Computed values

Task: estimate the rev-vdW-DF2 result for Co₃Ni₂Ag [P3̄m1, #164] (remark: another spin order may be lower).
Answer: net moment 6.06 μB/formula unit

Task: estimate the r²SCAN result for GaMnIr2 [P4/mmm] (remark: other calculations of this phase find no net moment).
Answer: magnetic moment 4.12 μB per formula unit

Task: estimate the GGA-PBEsol result for ScTiAl₂O₆ [P3̄m1, #164] (remark: another spin order may be lower).
Answer: total spin moment 1.0 μB per formula unit

Q: What does GGA-PBEsol give for ErTaO4 [P2/c] (remark: other calculations of this phase find no net moment)?
A: The total magnetic moment is 3.0 μB/formula unit.

Q: What does r2SCAN+rVV10 give for Pr3RuGe2 [Pnma] (remark: 4f moments left out)?
A: The magnetic moment per formula unit is 0.00 μB.

Task: estimate the r2SCAN+rVV10 result for MgMnC₂O₆ [R3̄, #148] (remark: other calculations of this phase find no net moment).
Answer: total magnetic moment per formula unit 5.0 μB

Task: estimate the GGA-PBEsol result for VTiTaO6 [P42nm] (remark: other calculations of this phase find no net moment).
Answer: net magnetic moment 2.00 μB/formula unit

Q: What does r²SCAN give for La2Cr2O3S2 [I4/mmm]?
A: The net magnetic moment per formula unit is 0.00 μB.

Q: What does rev-vdW-DF2 give for 1T-PtS2 [P-3m1]?
A: The magnetic moment is 0.00 μB per formula unit.

Task: estimate the r²SCAN result for MnNiRh6 [P4/mmm].
Answer: net moment 0.00 μB per formula unit

Q: What does r2SCAN+U give for Fe₇Tc(PO₄)₈ [Pm, #6] (remark: the magnetic order is undecided)?
A: The total magnetic moment is 1.00 μB/formula unit.

Task: estimate the TM result for orthorhombic YFeO3 [Pnma] (remark: other calculations of this phase find no net moment).
Answer: total magnetic moment 1.0 μB/formula unit

Q: What does GGA-PBE give for MnCoAs [P4/nmm, #129] (remark: other calculations of this phase find no net moment)?
A: The magnetic moment is 3.15 μB per formula unit.

Task: estimate the r2SCAN+U result for AgFeF5 [C2/c].
Answer: net magnetic moment 0.00 μB per formula unit

Q: What does r²SCAN give for Cu₂CdSiS₄ [Pmn2₁, #31]?
A: The net moment is 0.00 μB/formula unit.

Q: What does r2SCAN+rVV10 give for Ag₂CdSnTe₄ [I4̄2m, #121]?
A: The net magnetic moment is 0.00 μB/formula unit.

Task: estimate the GGA-PBE result for ZrTiF₆ [Fm3̄m, #225].
Answer: net moment 2.0 μB per formula unit

Task: estimate the r2SCAN+rVV10 result for ZnMoTeO6 [P21212].
Answer: net moment 0.00 μB per formula unit

Task: estimate the r²SCAN result for Na4Mg4Bi3Sb [Pmc21].
Answer: net magnetic moment 0.00 μB/formula unit

Q: What does r²SCAN give for Fe₃ScO₆ [Pna2₁, #33]?
A: The total spin moment is 0.00 μB/formula unit.

Task: estimate the r²SCAN result for Li₆Cd₃As₄ [R3m, #160].
Answer: total spin moment 0.00 μB/formula unit

Q: What does r²SCAN give for RuRh₃Co₅ [Fmm2, #42] (remark: another spin order may be lower)?
A: The magnetic moment is 13.48 μB per formula unit.

Q: What does r2SCAN+rVV10 give for Th₃Pt₃As₄ [Imm2, #44]?
A: The net magnetic moment is 0.00 μB per formula unit.

Q: What does r2SCAN+rVV10 give for In₄SnSe₈ [P4̄, #81]?
A: The net moment per formula unit is 0.00 μB.

Q: What does r2SCAN+rVV10 give for PbBiO₂Cl [Pnma, #62]?
A: The total magnetic moment is 0.00 μB/formula unit.

Q: What does GGA-PBE give for MoMn [Cmmm] (remark: another spin order may be lower)?
A: The magnetic moment is 1.39 μB per formula unit.

Task: estimate the r²SCAN result for KBaBiNbO₆ [F4̄3m, #216].
Answer: magnetic moment 0.00 μB per formula unit

Q: What does HSE06 give for Sr₂CuTaO₆ [C2/m, #12]?
A: The net magnetic moment is 0.00 μB per formula unit.

Q: What does r2SCAN+rVV10 give for BaSr₂Br₆ [P3̄1m, #162]?
A: The total spin moment is 0.00 μB per formula unit.

Q: What does HISS give for quaternary Heusler CrFeCoGe (remark: another spin order may be lower)?
A: The net moment is 6.73 μB/formula unit.

Q: What does r²SCAN give for copper iron sulfide [P1, #1]?
A: The net magnetic moment is 0.97 μB per formula unit.

Task: estimate the r²SCAN result for BaN2 [C2/c].
Answer: magnetic moment per formula unit 0.00 μB